Computed values

AgCl6CrNa2 [P2_1/c] by r²SCAN+U -> magnetisation 0.16 T